Calculated properties

PBEsol run on tetragonal Bi2 Br1 Cl1 O8 Sb4 in I4/mmm, lattice parameters set to In₂Sb₄O₈BrCl values finished: K0 = 115 GPa
r²SCAN+rVV10 with HSE06 band edges run on monoclinic Mg3 S1 Se2 in Cc, interstitial selenium (remark: further charges may be stable) finished: (0/2+) charge transition level above the VBM = 0.87 eV, (0/2+) charge transition level below the CBM = 2.98 eV
r2SCAN run on TiMoIr6 in P-6m2 finished: imaginary dielectric function ε2 (interband only) at 0.5 eV = 46, imaginary dielectric function ε2 (interband only) at 0.75 eV = 42, imaginary dielectric function ε2 (interband only) at 1 eV = 37, imaginary dielectric function ε2 (interband only) at 1.25 eV = 34, imaginary dielectric function ε2 (interband only) at 1.5 eV = 36, imaginary dielectric function ε2 (interband only) at 2 eV = 43
r2SCAN run on trigonal Ca1 O6 Pu1 Y1 in P-31c finished: energy above the convex hull = 83 meV/atom, cohesive energy of the solid = 5.95 eV per atom, density = 5.85 g/cm^3, spin-orbit-corrected formation energy per atom = -3.085 eV per atom
HSE06 run on tetragonal Bi2 Cs2 Pb1 Sr1 in P-4m2 finished: lowest zone-center optical phonon frequency (negative if imaginary) = 22.42 cm^-1
r²SCAN+rVV10 run on monoclinic Ba6 Br3 Cu1 Pt2 in C2/m finished: electron occupation of the 5p subshell per barium atom = 6.0, occupied Ba 5p band center relative to the Fermi level = -14.30 eV, electron occupation of the 5d subshell per platinum atom = 9.5, occupied Pt 5d band center relative to the Fermi level = -3.05 eV, electron occupation of the 3d subshell per copper atom = 9.9, occupied Cu 3d band center relative to the Fermi level = -2.99 eV
r2SCAN run on GaAl7N8 in Cm finished: frequency ω of the strongest infrared-active mode = 611 cm^-1, intensity of the strongest IR band = 4301 km/mol, total integrated IR intensity = 16564 km/mol, maximum polar LO phonon wavenumber = 904 cm^-1
LAK run on monoclinic Al1 Ge1 Li1 O6 Si1 in P2, (010)-plane biaxial strain: -0.5% finished: electron band mass = 0.51 m0
HSE06 run on hexagonal In2 Ru1 Zr6 in P-62m finished: E_form = -0.4 eV per atom
r2SCAN run on rhombohedral Ga3 Ni3 Zn1 in R-3m finished: E_form = -0.3 eV per atom
HSE06 run on HfZrO₄ (HZO) in Pc, defect pair of magnesium at the hafnium position and titanium at the hafnium position, alloy in an ordered configuration (remark: shallow levels aren't counted) finished: lowest stable q = -4 e
r2SCAN run on tetragonal Al2 Mo1 O6 in P4₂/mnm, (100)-oriented surface, 3 O termination above Al₂Mo, from the bulk band edges finished: E_vac − E_CBM = 7.0 eV
r2SCAN run on 4H-SiC in P63mc, Ga on Si's site next to interstitial C (remark: at or just beyond a band edge in HSE06) finished: (+/3+) charge transition level above the VBM = -0.51 eV
r2SCAN run on Cu2SnGeTe4 in Fmm2, on the lattice of Na2SnGeTe4 finished: lowest zone-center optical phonon frequency (negative if imaginary) = -80.66 cm^-1
r²SCAN+rVV10 run on TiTeSe in P2/m finished: imaginary dielectric function ε2 (interband only) at 3 eV = 10, imaginary dielectric function ε2 (interband only) at 5 eV = 6.5
PBEsol on HSE06 bands+SOC run on MgZnS2 in P-4m2, +2% biaxial strain in the (001) plane (remark: doubtful) finished: electron mobility averaged over all directions at 300 K = 290.7 cm² V⁻¹ s⁻¹, mean μe in the strained plane at 300 K = 294.9 cm² V⁻¹ s⁻¹, electron mobility perpendicular to the strained plane at 300 K = 282.3 cm² V⁻¹ s⁻¹, hole mobility μh at 300 K (averaged over directions) = 26.61 cm² V⁻¹ s⁻¹, mean in-plane hole mobility at 300 K (plane of strain) = 22.92 cm² V⁻¹ s⁻¹, mobility of holes along the normal to the strained plane at T = 300 K = 33.99 cm² V⁻¹ s⁻¹
r2SCAN run on hexagonal Au3 Ca1 In2 in P6/mmm finished: bare intraband plasma frequency ħω_p = 5.43 eV, minimum unscreened ħω_p over polarizations = 4.44 eV, lowest volume plasmon energy Ep = 10.88 eV, plasmonic figure of merit −ε′/ε″ at 633 nm = 0.77, solar absorptance of an opaque sample = 30 %, visible light transmittance of a 10 nm film = 32 %
r2SCAN run on monoclinic Al1 In1 Zn1 in Pm finished: atomic volume = 20 Å^3/atom
r²SCAN+rVV10 run on BiOCl(001)/Sm₂O₂S(01-11) junction finished: ideal work of separation = 0.449 J/m2, shortest nearest-neighbour distance across the interface = 3.00 angstrom, interface dipole = -0.119 eV
r2SCAN run on tetragonal Al1 Au4 Sn3 Sr2 in P-4m2 finished: E_form = -0.6 eV per atom
r²SCAN+rVV10 run on monoclinic Er1 Sc2 Se6 Tl3 in C2/m finished: electron m* (∥ a) = 0.78 m0, electron m* (∥ b) = 0.79 m0, electron effective mass perpendicular to the ab plane = 6.6 m0
r2SCAN run on monoclinic Ce3 N6 Pa2 Pu1 in C2/m finished: orbital-resolved DOS at EF for Ce 5d (eV⁻¹ per Ce atom) = 0.39, orbital-resolved DOS at EF for Ce 4f (eV⁻¹ per Ce atom) = 0.99, orbital-resolved DOS at EF for Pa 6d (eV⁻¹ per Pa atom) = 0.17, orbital-resolved DOS at EF for Pa 5f (eV⁻¹ per Pa atom) = 0.61, orbital-resolved DOS at EF for Pu 6d (eV⁻¹ per Pu atom) = 0.29, orbital-resolved DOS at EF for Pu 5f (eV⁻¹ per Pu atom) = 0.91
r²SCAN+rVV10 run on triclinic C₁₃H₁₆AgBrN₂ in P-1 finished: K0 = 10 GPa
r2SCAN run on monoclinic Au1 Mg1 Sr4 in P2₁/m finished: product of resistivity and electron mean free path along the least favourable axis = 41.9 ×10⁻¹⁶ Ω m², transport spin polarization = -1 %